Within PET-OMat-S (machine-learned potential), Co2OS [#187] is found to have a unit cell volume (Z = 1) of 50.43 Å³. beta-GaS [#194] was studied in AM05 (remark: it relaxed far from the starting structure), where its volume of the conventional unit cell equals 241.4 Å³ and its number of formula units Z equals 4.